First-principles data

Compound & Space group & Method & Result \\
\hline
hexagonal Ba3CrSe5 & P6_3/mcm & DFT-r2SCAN & cell volume (Z = 2) 505.8 Å³ \\
monoclinic As2CS3Y6 & C2/m & SG4 & unit cell volume (24 atoms) 501.3 Å³ \\